Computed values

| Formula | Space group | Theory | Remark | Result |
|---|---|---|---|---|
| B2 Ni1 Y1 | Amm2 | GGA-PBEsol | - | unit cell volume 106.4 Å³; number of atoms in the cell 8; volume per atom 13.29 Å³ |
| RhSi | P21/c | PET-OMATPES (a learned potential that was trained on r2SCAN), at its own relaxed structure and not DFT's | - | unit cell volume (8 atoms) 106.4 Å³; volume per atom 13.30 Å³ |
| F4 P1 Tl1 | C2 | SevenNet-l3i5 (machine-learned potential) | - | unit cell volume 251.5 Å³; number of atoms in the cell 12; volume per atom 20.96 Å³ |
| Ag1 Bi1 S2 | C2/c | r2SCAN+rVV10 | - | unit cell volume 356.5 Å³; number of atoms in the cell 16; volume per atom 22.28 Å³ |
| La2 Mn1 Pb1 S5 | I4/mcm | r²SCAN | - | unit cell volume 860.8 Å³; number of atoms in the cell 36; volume per atom 23.91 Å³ |
| BaNiWSnO6 | F-43m | GGA-PBEsol | - | unit cell volume (40 atoms) 501.8 Å³ |
| rock-salt LaSe | - | GGA-PBE | - | unit cell volume (Z = 4) 227.4 Å³; volume per atom 28.43 Å³ |
| Ba1 Hf2 O6 Pb1 | P4/mmm | GGA-PBEsol | - | unit cell volume (Z = 1) 142.6 Å³ |
| In4SnSb2Se | Ama2 | r²SCAN | - | unit cell volume 1097 Å³; number of atoms in the cell 32; volume per atom 34.28 Å³ |
| Sb2 Ti1 | I4/mcm | PET-OMAD-S (machine-learned potential) | - | unit cell volume (12 atoms) 252.5 Å³; volume per atom 21.04 Å³ |
| Ir10 Ta1 W1 | C2/m | SevenNet-0 (machine-learned potential) | - | unit cell volume 358.2 Å³; number of atoms in the cell 24 |
| hexagonal YAlO₃ | - | MACE-MPA-0+D3(BJ) (machine-learned potential) | - | unit cell volume 118.5 Å³; number of atoms in the cell 10 |
| Ba1 Ga1 Zn1 | Imm2 | PET-OMat-S (machine-learned potential) | - | unit cell volume (12 atoms) 324.2 Å³; volume per atom 27.02 Å³ |
| As7 K2 Ni12 | P6̄ | r²SCAN | - | unit cell volume (21 atoms) 295.1 Å³ |
| Al3 As1 In1 Sb3 | R3m | PET-OMAD-S (machine-learned potential) | - | unit cell volume (hexagonal axes) 689.9 Å³; number of formula units Z 3 |
| ScFe4P2 | P42/mnm | MACE-MPA-0 (machine-learned potential) | - | unit cell volume (Z = 2) 170.4 Å³ |
| InAlSe3 | P63/mmc | PET-OMAD-S (machine-learned potential) | - | unit cell volume 240.1 Å³; number of formula units Z 2 |
| LaYTe2F2 | P2/m | CAM-B3LYP+SOC | - | unit cell volume 324.4 Å³; number of formula units Z 2; volume per atom 27.03 Å³ |
| B1 In1 N2 | P4̄m2 | PET-MAD-S 1.6 (machine-learned potential) | - | unit cell volume 39.78 Å³; number of atoms in the cell 4; volume per atom 9.945 Å³ |
| Ba1 Bi2 | P2₁/m | BLYP | - | unit cell volume (Z = 2) 254.9 Å³ |
| At3 Sc1 | Cmcm | PET-MAD-S 1.6+D3(BJ) (machine-learned potential) | doubtful: it relaxed to a cell whose proportions differ from the given one's by over 8% | unit cell volume 574.4 Å³; number of atoms in the cell 16 |
| InGa3P4 | Pm-3m | GGA-PBEsol | - | unit cell volume 140.3 Å³; number of formula units Z 1 |
| Au3 Mg4 Sn1 | R3̄m | MS-PBEl | - | unit cell volume (hexagonal axes) 450.5 Å³; number of formula units Z 3 |
| C2HgN2Se2 | Cmce | r2SCAN+D3(BJ) | - | unit cell volume 608.2 Å³; number of formula units Z 4; volume per atom 21.72 Å³ |